Simulation summary

[MACE-MPA-0 (machine-learned potential)] rhombohedral Ge4SnS4Te [R3m, no. 160] (remark: doubtful: it relaxed to a cell whose proportions differ from the given one's by over 8%): unit cell volume (hexagonal axes) = 709.1 Å³, number of formula units Z = 3
[hybrid DFT (HSE06)] orthorhombic Zr3SiP [Cmcm, no. 63]: unit cell volume = 391.9 Å³, number of formula units Z = 4
[DFT (r2SCAN)] rhombohedral SrBi6S4 [R-3m, no. 166]: volume of the conventional unit cell (hexagonal axes) = 1011 Å³, number of formula units Z = 3, volume per atom = 30.64 Å³
[vdW-DF3-opt2] hexagonal SnTe2 [P63mc, no. 186]: unit cell volume (6 atoms) = 187.5 Å³
[MACE-MPA-0 (machine-learned potential)] rhombohedral In7NAs3Bi3 [R3m, no. 160]: unit-cell volume (hexagonal axes, 42 atoms) = 1316 Å³, volume per atom = 31.34 Å³
[r²SCAN+D3(BJ)] orthorhombic C5H3I2N [Fmm2, no. 42]: unit-cell volume (Z = 4) = 709.2 Å³
[DFT (PBE)] HfO2 [P42/nmc]: unit cell volume = 68.02 Å³, number of atoms in the cell = 6
[DFT (r2SCAN)] In2B [R-3m]: unit cell volume (hexagonal axes, 216 atoms) = 4545 Å³
[DFT (r2SCAN)] rhombohedral CuMn3Sn2S8 [R3m, no. 160]: unit-cell volume (hexagonal axes) = 845.5 Å³, number of atoms in the cell = 42
[DFT (PBE)] monoclinic Hf5CP2N2 [Cm, no. 8]: volume of the conventional unit cell (20 atoms) = 289.3 Å³
[DFT (PBEsol)] rhombohedral TiAl5 [R-3c, no. 167]: conventional cell volume (hexagonal axes, 36 atoms) = 575.2 Å³, volume per atom = 15.98 Å³
[r²SCAN+D4] orthorhombic As4Se3 [Pnma, no. 62]: cell volume = 808.9 Å³, number of formula units Z = 4
[r²SCAN+D4] Ta3Se2 [I4/mmm]: cell volume = 196.6 Å³, number of formula units Z = 2
[DFT (r2SCAN)] trigonal ZnSiSe [P3m1, no. 156]: unit cell volume = 55.32 Å³, number of atoms in the cell = 3
[DFT (r2SCAN)] orthorhombic SrMgAu [Pnma, no. 62]: cell volume V (12 atoms) = 314.5 Å³, volume per atom = 26.21 Å³
[DFT (PBEsol)] Cd2STe [P3m1]: volume of the unit cell = 116.1 Å³, number of atoms in the cell = 4